formula  symmetry  theory  result
orthorhombic potassium octafluororhenate(VI)  Pnma  r2SCAN  electrons per atom (filled shells, K 3p) 6.0; band centre from the valence band top (filled shells, K 3p) -11.31 eV; electrons per atom (filled shells, Re 5d) 3.6; band centre from the valence band top (filled shells, Re 5d) -6.15 eV; electrons per atom (filled shells, F 2p) 5.5; band centre from the valence band top (filled shells, F 2p) -4.08 eV
monoclinic RbNbOI4  C2  r2SCAN+rVV10  electrons per atom (filled shells, Rb 4p) 6.0; band centre from the valence band top (filled shells, Rb 4p) -10.17 eV; electrons per atom (filled shells, Nb 4d) 3.3; band centre from the valence band top (filled shells, Nb 4d) -3.49 eV; electrons per atom (filled shells, O 2p) 4.6; band centre from the valence band top (filled shells, O 2p) -4.20 eV
Sr2Au6Ga  Fm-3m  r2SCAN  electrons per atom (filled shells, Au 5d) 9.8; band centre from the Fermi level (filled shells, Au 5d) -4.55 eV; electrons per atom (filled shells, Ga 4s) 1.4; band centre from the Fermi level (filled shells, Ga 4s) -7.28 eV; electrons per atom (filled shells, Ga 4p) 2.7; band centre from the Fermi level (filled shells, Ga 4p) -3.52 eV
hexagonal NbRuSn  P-62m  r2SCAN  electrons per atom (filled shells, Nb 4d) 4.2; band centre from the Fermi level (filled shells, Nb 4d) -2.58 eV; electrons per atom (filled shells, Ru 4d) 7.4; band centre from the Fermi level (filled shells, Ru 4d) -2.62 eV; electrons per atom (filled shells, Sn 5s) 1.2; band centre from the Fermi level (filled shells, Sn 5s) -8.77 eV
rhombohedral Mg12In6Al  R-3  r2SCAN  electrons per atom (filled shells, In 5s) 1.6; band centre from the Fermi level (filled shells, In 5s) -5.52 eV; electrons per atom (filled shells, In 5p) 3.2; band centre from the Fermi level (filled shells, In 5p) -2.52 eV; electrons per atom (filled shells, Al 3p) 2.6; band centre from the Fermi level (filled shells, Al 3p) -3.07 eV
orthorhombic ScFeGa2  Pnma  r2SCAN  electrons per atom (filled shells, Sc 3d) 1.9; band centre from the Fermi level (filled shells, Sc 3d) -1.94 eV; electrons per atom (filled shells, Fe 3d) 6.7; band centre from the Fermi level (filled shells, Fe 3d) -2.50 eV; electrons per atom (filled shells, Ga 4s) 1.1; band centre from the Fermi level (filled shells, Ga 4s) -6.87 eV
triclinic Pd(O2)Cl2  P-1  r2SCAN+rVV10  electrons per atom (filled shells, Pd 4d) 8.8; band centre from the valence band top (filled shells, Pd 4d) -1.92 eV; electrons per atom (filled shells, Cl 3p) 5.3; band centre from the valence band top (filled shells, Cl 3p) -3.29 eV; electrons per atom (filled shells, O 2p) 3.7; band centre from the valence band top (filled shells, O 2p) -5.25 eV
orthorhombic CsTmMnTe3  Cmcm  r2SCAN+rVV10  electrons per atom (filled shells, Cs 5p) 6.0; band centre from the valence band top (filled shells, Cs 5p) -8.39 eV; electrons per atom (filled shells, Tm 5d) 1.9; electrons per atom (filled shells, Mn 3d) 5.4; band centre from the valence band top (filled shells, Mn 3d) -2.86 eV; electrons per atom (filled shells, Te 5s) 1.8
monoclinic MgIn8Sn2  C2/m  r2SCAN  electrons per atom (filled shells, In 5s) 1.3; band centre from the Fermi level (filled shells, In 5s) -4.98 eV; electrons per atom (filled shells, In 5p) 1.9; band centre from the Fermi level (filled shells, In 5p) -3.18 eV; electrons per atom (filled shells, Sn 5s) 1.5; band centre from the Fermi level (filled shells, Sn 5s) -7.00 eV
Rb3Cd2Br3Cl4  Immm  r2SCAN+rVV10  electrons per atom (filled shells, Cl 3p) 5.7; band centre from the valence band top (filled shells, Cl 3p) -1.43 eV
Mg3RhAl3Si2  P-62m  r2SCAN  electrons per atom (filled shells, Rh 4d) 8.7; band centre from the Fermi level (filled shells, Rh 4d) -2.74 eV; electrons per atom (filled shells, Al 3p) 2.4; band centre from the Fermi level (filled shells, Al 3p) -3.85 eV; electrons per atom (filled shells, Si 3p) 3.6; band centre from the Fermi level (filled shells, Si 3p) -2.91 eV
tetragonal Y4Ga2Te  I-42d  r2SCAN  electrons per atom (filled shells, Y 4d) 2.0; band centre from the Fermi level (filled shells, Y 4d) -2.05 eV; electrons per atom (filled shells, Ga 4s) 1.2; band centre from the Fermi level (filled shells, Ga 4s) -6.08 eV; electrons per atom (filled shells, Ga 4p) 2.6; band centre from the Fermi level (filled shells, Ga 4p) -1.36 eV
orthorhombic ScZn2Al  Cmcm  r2SCAN  electrons per atom (filled shells, Sc 3d) 2.3; band centre from the Fermi level (filled shells, Sc 3d) -1.80 eV; electrons per atom (filled shells, Zn 3d) 9.9; band centre from the Fermi level (filled shells, Zn 3d) -7.62 eV; electrons per atom (filled shells, Al 3p) 3.0; band centre from the Fermi level (filled shells, Al 3p) -3.21 eV
tetragonal Ba5Si2Te  I4/mcm  r2SCAN  electrons per atom (filled shells, Te 5p) 5.3; band centre from the Fermi level (filled shells, Te 5p) -3.86 eV
orthorhombic BaSr2Ge  Cmcm  r2SCAN  electrons per atom (filled shells, Ba 5p) 6.0; band centre from the Fermi level (filled shells, Ba 5p) -14.52 eV; electrons per atom (filled shells, Ge 4s) 1.8; band centre from the Fermi level (filled shells, Ge 4s) -7.55 eV; electrons per atom (filled shells, Ge 4p) 4.4; band centre from the Fermi level (filled shells, Ge 4p) -1.30 eV
triclinic C24H32N10O10Zn  P-1  r2SCAN+rVV10  electrons per atom (filled shells, Zn 3d) 10; band centre from the valence band top (filled shells, Zn 3d) -4.72 eV; electrons per atom (filled shells, C 2p) 2.6; band centre from the valence band top (filled shells, C 2p) -5.51 eV; electrons per atom (filled shells, O 2p) 4.9; band centre from the valence band top (filled shells, O 2p) -4.06 eV
La2Fe3Ge5  C2/m  r2SCAN  electrons per atom (filled shells, Ge 4s) 1.4; band centre from the Fermi level (filled shells, Ge 4s) -8.82 eV; electrons per atom (filled shells, Ge 4p) 2.9; band centre from the Fermi level (filled shells, Ge 4p) -3.29 eV
La3Ni2Si4  C2/m  r2SCAN  electrons per atom (filled shells, Si 3p) 3.0; band centre from the Fermi level (filled shells, Si 3p) -2.65 eV
monoclinic TlCeCr2O8  C2/m  r2SCAN+U  electrons per atom (filled shells, Ce 4f) 1.2; band centre from the valence band top (filled shells, Ce 4f) -0.29 eV; electrons per atom (filled shells, Cr 3d) 3.9; band centre from the valence band top (filled shells, Cr 3d) -6.14 eV; electrons per atom (filled shells, O 2p) 4.6; band centre from the valence band top (filled shells, O 2p) -4.56 eV
orthorhombic Pb3O2I2  Pnma  r2SCAN+rVV10  electrons per atom (filled shells, Pb 6s) 1.8; band centre from the valence band top (filled shells, Pb 6s) -6.23 eV; electrons per atom (filled shells, Pb 6p) 1.2; band centre from the valence band top (filled shells, Pb 6p) -2.70 eV; electrons per atom (filled shells, O 2p) 4.9; band centre from the valence band top (filled shells, O 2p) -2.52 eV
tetragonal Fe2Sn3  P-4c2  r2SCAN  electrons per atom (filled shells, Fe 3d) 6.9; band centre from the Fermi level (filled shells, Fe 3d) -2.55 eV; electrons per atom (filled shells, Sn 5s) 1.5; band centre from the Fermi level (filled shells, Sn 5s) -7.46 eV; electrons per atom (filled shells, Sn 5p) 2.7; band centre from the Fermi level (filled shells, Sn 5p) -3.57 eV
monoclinic La2Cr2C2N  C2/m  r2SCAN  electrons per atom (filled shells, La 5d) 1.9; band centre from the Fermi level (filled shells, La 5d) -2.77 eV; electrons per atom (filled shells, La 4f) 0.2; band centre from the Fermi level (filled shells, La 4f) -2.08 eV; electrons per atom (filled shells, Cr 3d) 4.8; band centre from the Fermi level (filled shells, Cr 3d) -2.58 eV
monoclinic Na2Hf2SnSe6  C2/m  r2SCAN+rVV10  electrons per atom (filled shells, Hf 5d) 2.6; electrons per atom (filled shells, Sn 5s) 1.9; band centre from the valence band top (filled shells, Sn 5s) -5.27 eV; electrons per atom (filled shells, Sn 5p) 1.7; electrons per atom (filled shells, Se 4p) 4.7; band centre from the valence band top (filled shells, Se 4p) -2.85 eV
trigonal Ba2YV2F11  P3_2  r2SCAN+U  electrons per atom (filled shells, Ba 5p) 5.9; band centre from the valence band top (filled shells, Ba 5p) -12.96 eV; electrons per atom (filled shells, Y 4d) 1.0; band centre from the valence band top (filled shells, Y 4d) -7.02 eV; electrons per atom (filled shells, V 3d) 3.4; band centre from the valence band top (filled shells, V 3d) -0.99 eV
orthorhombic La3NbO4Se2F2  Pnma  r2SCAN  electrons per atom (filled shells, O 2p) 4.8; band centre from the valence band top (filled shells, O 2p) -3.79 eV; electrons per atom (filled shells, Se 4p) 4.6; band centre from the valence band top (filled shells, Se 4p) -1.19 eV; electrons per atom (filled shells, F 2p) 5.5; band centre from the valence band top (filled shells, F 2p) -5.50 eV
monoclinic BiSbTe3  P2/m  r2SCAN+rVV10  electrons per atom (filled shells, Bi 6s) 2.0; band centre from the valence band top (filled shells, Bi 6s) -11.10 eV; electrons per atom (filled shells, Bi 6p) 2.6; electrons per atom (filled shells, Sb 5s) 1.9; band centre from the valence band top (filled shells, Sb 5s) -9.01 eV; electrons per atom (filled shells, Sb 5p) 2.7
Ba5V5O14  C2/m  r2SCAN+U  electrons per atom (filled shells, Ba 5p) 5.9; band centre from the valence band top (filled shells, Ba 5p) -13.13 eV; electrons per atom (filled shells, V 3d) 3.1; band centre from the valence band top (filled shells, V 3d) -3.95 eV; electrons per atom (filled shells, O 2p) 5.0; band centre from the valence band top (filled shells, O 2p) -4.82 eV
La6Co2Zn  Immm  r2SCAN  electrons per atom (filled shells, La 5d) 2.4; band centre from the Fermi level (filled shells, La 5d) -1.37 eV; electrons per atom (filled shells, La 4f) 0.2; band centre from the Fermi level (filled shells, La 4f) -1.17 eV; electrons per atom (filled shells, Co 3d) 7.9; band centre from the Fermi level (filled shells, Co 3d) -1.67 eV
monoclinic HgRuBr6  C2/m  r2SCAN+rVV10  electrons per atom (filled shells, Hg 5d) 10; band centre from the valence band top (filled shells, Hg 5d) -6.03 eV; electrons per atom (filled shells, Ru 4d) 6.5; band centre from the valence band top (filled shells, Ru 4d) -2.84 eV; electrons per atom (filled shells, Br 4p) 5.3; band centre from the valence band top (filled shells, Br 4p) -2.14 eV
VO2F  Cc  r2SCAN  electrons per atom (filled shells, V 3d) 2.8; band centre from the valence band top (filled shells, V 3d) -3.53 eV; electrons per atom (filled shells, O 2p) 4.6; band centre from the valence band top (filled shells, O 2p) -2.38 eV; electrons per atom (filled shells, F 2p) 5.5; band centre from the valence band top (filled shells, F 2p) -4.02 eV
orthorhombic FeRh6Zn5  Immm  r2SCAN  electrons per atom (filled shells, Fe 3d) 6.4; band centre from the Fermi level (filled shells, Fe 3d) -3.78 eV; electrons per atom (filled shells, Rh 4d) 8.7; band centre from the Fermi level (filled shells, Rh 4d) -2.15 eV; electrons per atom (filled shells, Zn 3d) 10; band centre from the Fermi level (filled shells, Zn 3d) -6.79 eV
Sr2CoTiO6  Fm-3m  r2SCAN+U  electrons per atom (filled shells, Co 3d) 6.9; band centre from the valence band top (filled shells, Co 3d) -4.02 eV; electrons per atom (filled shells, Ti 3d) 2.0; band centre from the valence band top (filled shells, Ti 3d) -3.46 eV; electrons per atom (filled shells, O 2p) 5.1; band centre from the valence band top (filled shells, O 2p) -2.43 eV